Computed values

* AgAsBa2 in Fm-3m, cubic: r²SCAN+rVV10 elastic tensor component C11 72.0 GPa, elastic tensor component C12 19.4 GPa, elastic tensor component C44 20.9 GPa